Compound	Space group	Functional	Result
cubic HfTiC	F-43m, no. 216	r²SCAN	unit cell volume (Z = 16) 721.4 Å³
ScRu3B2	P6/mmm	r²SCAN	conventional cell volume 75.28 Å³; number of formula units Z 1; volume per atom 12.55 Å³
ScCu2InO4	P-3m1	r2SCAN+D3(BJ)	conventional cell volume 104.4 Å³; number of atoms in the cell 8
C49 titanium disilicide	-	r²SCAN	volume of the unit cell 169.9 Å³; number of atoms in the cell 12
triclinic CsHg2MnBr8	P-1, no. 2	r2SCAN+U+rVV10	cell volume V (12 atoms) 374.8 Å³; volume per atom 31.23 Å³
monoclinic Sn4S2SeTe	C2/m, no. 12	PET-OMat-S (machine-learned potential)	cell volume (16 atoms) 440.1 Å³
orthorhombic CaPbGeO4	Pnma, no. 62	GGA-PBEsol	unit cell volume 443.0 Å³; number of formula units Z 4
cubic TaRuPd4	F-43m, no. 216	MS-B86bl	unit cell volume (24 atoms) 367.6 Å³
tetragonal calcium disilicide	-	DFT-LDA	unit cell volume (12 atoms) 232.2 Å³
orthorhombic HfSiO4 (hafnium(IV) silicate)	Cmmm, no. 65	r²SCAN	unit cell volume (12 atoms) 121.6 Å³
α-terbium metaborate	-	r2SCAN+rVV10	cell volume 380.0 Å³; number of atoms in the cell 40
tetragonal VZn3Cu2	P4/mmm, no. 123	HISS+SOC	cell volume 78.33 Å³; number of atoms in the cell 6
orthorhombic Mo3Cr	Immm, no. 71	HSE	unit cell volume 115.6 Å³; number of formula units Z 2; volume per atom 14.44 Å³
rhombohedral Y4Te3	R-3m, no. 166	HSE	volume of the conventional unit cell (hexagonal axes, 21 atoms) 637.9 Å³
trigonal SrNiSeO6	P312, no. 149	MACE-MPA-0+D3(BJ) (machine-learned potential)	unit cell volume (Z = 1) 112.4 Å³
BeSc2CS2	R3m	r2SCAN+rVV10	unit cell volume (hexagonal axes) 273.4 Å³; number of formula units Z 3
trigonal AuAgZn2In2	P3m1, no. 156	PET-OMat-S (machine-learned potential)	volume of the unit cell 126.3 Å³; number of atoms in the cell 6
hexagonal CsNiP3O9	P-6c2, no. 188	PBE+U	volume of the conventional unit cell (Z = 2) 410.5 Å³
orthorhombic PdGe2	Pnnm, no. 58	r2SCAN+rVV10	conventional cell volume (Z = 2) 104.4 Å³; volume per atom 17.39 Å³
HfTiGe2Si2	C2	MACE-MPA-0 (machine-learned potential)	unit-cell volume 192.0 Å³; number of formula units Z 2
orthorhombic ZrNbO4	Pmmn, no. 59	DFT-LDA	unit cell volume 124.9 Å³; number of formula units Z 2
orthorhombic LaGe5	Immm, no. 71	HSE	conventional cell volume 252.4 Å³; number of atoms in the cell 12; volume per atom 21.03 Å³
trigonal PbAlSnBr7	P3, no. 143	optB86b-vdW	volume of the unit cell (10 atoms) 352.1 Å³
tetragonal Mg2AuAlTe4	I-42m, no. 121	SevenNet-0 (machine-learned potential)	volume of the conventional unit cell 521.9 Å³; number of atoms in the cell 16
tetragonal MoNi	P4/mmm, no. 123	r2SCAN+rVV10	volume of the unit cell 25.75 Å³; number of atoms in the cell 2
monoclinic Hg3PI3	Pm, no. 6	r2SCAN+rVV10	volume of the unit cell 235.1 Å³; number of formula units Z 1
CdZnTe2	P-4m2	r²SCAN	volume of the unit cell 127.1 Å³; number of formula units Z 1
CsCl-type ScPt	-	r²SCAN	cell volume V 35.48 Å³; number of atoms in the cell 2
orthorhombic Th3Os2Ga2	Immm, no. 71	r²SCAN	unit-cell volume (14 atoms) 320.6 Å³; volume per atom 22.90 Å³
trigonal VPtSe4	P-3m1, no. 164	rev-vdW-DF2	cell volume 124.6 Å³; number of atoms in the cell 6
tetragonal BaCa2SiO5	P-42m, no. 111	GGA-PBEsol	unit-cell volume 134.5 Å³; number of formula units Z 1
MnP-type iridium monosilicide	-	DFT-LDA	volume of the conventional unit cell (8 atoms) 111.4 Å³